Task: estimate the r2SCAN+D4 result for Bi2HgS4 [C2/m].
Answer: unit cell volume 359.0 Å³ and number of atoms in the cell 14

Q: What does optB86b-vdW give for Al16BAs15S48 [Cm]?
A: The unit cell volume (160 atoms) is 3443 Å³.

Task: estimate the PBE result for Sc5Sn3 [P63/mcm].
Answer: unit cell volume 377.3 Å³ and number of formula units Z 2

Q: What does r2SCAN give for K2AgCuF6 [Fm-3m]?
A: The unit-cell volume (Z = 4) is 584.4 Å³ and the volume per atom is 14.61 Å³.

Q: What does HSE06 give for CdZnSi2As4 [I-4]?
A: The unit cell volume is 365.0 Å³, the number of formula units Z is 2 and the volume per atom is 22.81 Å³.

Task: estimate the HSE06 result for Sr2BiBr [R-3m].
Answer: unit-cell volume (hexagonal axes, Z = 3) 460.1 Å³ and volume per atom 38.34 Å³

Q: What does r2SCAN+rVV10 give for MgZr2SnO6 [R-3]?
A: The cell volume V (hexagonal axes) is 867.0 Å³ and the number of formula units Z is 6.

Task: estimate the PBE result for BaZn(SeO3)2 [P-1].
Answer: cell volume (Z = 2) 450.0 Å³ and volume per atom 22.50 Å³

Q: What does PET-OMat-S (machine-learned potential) give for MgMn2Hg2Te5 [Cm]?
A: The unit cell volume (20 atoms) is 683.5 Å³.

Task: estimate the r2SCAN result for Ag2CuGeS4 [I-4].
Answer: unit cell volume (Z = 2) 331.8 Å³

Q: What does HSE06 give for Al2TeSe2 [P1]?
A: The unit-cell volume (10 atoms) is 278.1 Å³.

Q: What does r2SCAN+SOC give for NaScRuH6 [F-43m]?
A: The conventional cell volume is 305.0 Å³ and the number of formula units Z is 4.